First-principles data

Mg₄Co₇Ge (No. 38) by r²SCAN => cell volume V (24 atoms) 324.7 Å³
Sc₄S₃ (No. 65) by PET-MAD-S 1.6 (machine-learned potential) => cell volume V 268.6 Å³, number of atoms in the cell 14